At the r²SCAN+rVV10 level, Sr₂PdCuSb₂ [No. 187] shows a conventional cell volume (6 atoms) of 158.4 Å³. At the HSE06 hybrid DFT level, Au₂HgSiTe₄ [No. 121] shows a conventional cell volume of 493.5 Å³, a number of formula units Z of 2 and a volume per atom of 30.85 Å³. According to r2SCAN meta-GGA, Nb₂Fe₃Co₉P₇ [No. 174] has a conventional cell volume of 235.6 Å³ and a number of formula units Z of 1. At the MACE-MPA-0 (machine-learned potential) level, Hf₂Ta₂C₃ [No. 12] shows a conventional cell volume of 186.1 Å³ and a number of atoms in the cell of 14. According to PET-OMat-S (machine-learned potential), OsMnO₄ [No. 65] (remark: doubtful: it relaxed to a cell whose proportions differ from the given one's by over 8%) has a conventional cell volume (12 atoms) of 138.1 Å³ and a volume per atom of 11.50 Å³. According to r2SCAN meta-GGA, Ba₃Sr₄O₇ [No. 71] has a conventional cell volume of 531.4 Å³ and a number of atoms in the cell of 28. According to r2SCAN meta-GGA, NaSiB [P63/mmc] has a conventional cell volume (Z = 2) of 95.58 Å³. According to r2SCAN meta-GGA, CoPt₂NiAl₄ [No. 6] has a conventional cell volume of 105.5 Å³ and a number of atoms in the cell of 8. At the r2SCAN meta-GGA level, CuAu2PdIn [P3m1] (remark: doubtful: this method may have relaxed the cell to another structure than the given one) shows a conventional cell volume of 90.06 Å³ and a number of formula units Z of 1. According to MS-PBEl, Zr₂C [No. 164] has a conventional cell volume of 52.33 Å³ and a number of atoms in the cell of 3. According to PET-OMat-S+D3(BJ) (machine-learned potential), SbBr3 [C2/m] has a conventional cell volume of 541.9 Å³ and a number of atoms in the cell of 16. At the HSE06 hybrid DFT level, h-LuMnO₃ [No. 185] shows a conventional cell volume (30 atoms) of 358.5 Å³. According to r²SCAN+rVV10, SiS₂F₁₂ [No. 147] has a conventional cell volume (Z = 1) of 202.8 Å³ and a volume per atom of 13.52 Å³. At the DFT (PBE) level, Ga2NP [P-4m2] shows a conventional cell volume (Z = 1) of 63.98 Å³ and a volume per atom of 15.99 Å³. At the HSE06+D3 level, CCl₃F₃Ge [No. 12] shows a conventional cell volume (32 atoms) of 733.7 Å³. According to PET-OMAD-S+D3(BJ) (machine-learned potential), MgZrN₂ [No. 166] has a conventional cell volume (hexagonal axes, Z = 3) of 132.1 Å³. At the DFT (PBEsol) level, MgSnF₆ [No. 148] shows a conventional cell volume (hexagonal axes, 24 atoms) of 330.2 Å³ and a volume per atom of 13.76 Å³. At the r2SCAN meta-GGA level, HoIr [No. 221] shows a conventional cell volume (2 atoms) of 38.84 Å³ and a volume per atom of 19.42 Å³. According to PET-OMat-S (machine-learned potential), HfRh [No. 221] has a conventional cell volume (2 atoms) of 34.90 Å³. At the SevenNet-0 (machine-learned potential) level, Sc2TlO4F [C2/m] shows a conventional cell volume of 188.2 Å³, a number of formula units Z of 2 and a volume per atom of 11.77 Å³. At the MACE-MPA-0 (machine-learned potential) level, Zr₃V₂C₃N₂ [No. 139] shows a conventional cell volume of 228.9 Å³, a number of formula units Z of 2 and a volume per atom of 11.45 Å³. At the HSE06 hybrid DFT level, Hf₄PbGeAs₆ [No. 121] shows a conventional cell volume (Z = 2) of 471.4 Å³. According to MACE-MPA-0 (machine-learned potential), AlInGa6As8 [Pm] has a conventional cell volume of 389.7 Å³ and a number of formula units Z of 1. At the r2SCAN meta-GGA level, K2NiF4-type Ba₂SnO₄ shows a conventional cell volume of 230.3 Å³ and a number of atoms in the cell of 14. According to PET-MAD-S 1.6 (machine-learned potential), SnSi₃Ge₄ [No. 115] has a conventional cell volume of 184.7 Å³ and a number of formula units Z of 1. According to r²SCAN-L, AuRhS₂ [No. 166] has a conventional cell volume (hexagonal axes) of 231.6 Å³ and a number of atoms in the cell of 12. At the rVV10 level, LaMnAs [No. 129] shows a conventional cell volume (Z = 2) of 127.9 Å³. At the DFT-LDA level, Zr3AlO [Cmcm] shows a conventional cell volume (Z = 4) of 328.1 Å³. At the r2SCAN meta-GGA level, TaOsIr [No. 62] shows a conventional cell volume (Z = 4) of 183.4 Å³. According to r2SCAN meta-GGA, CaTaWC [No. 38] has a conventional cell volume (64 atoms) of 1245 Å³. According to rev-vdW-DF2, ZnGe₂Sn₃O₆ [No. 99] has a conventional cell volume (Z = 1) of 198.4 Å³ and a volume per atom of 16.53 Å³. According to vdW-DF3-opt1, Rb₂SrSnPbSe₄ [No. 8] has a conventional cell volume of 583.8 Å³ and a number of atoms in the cell of 18.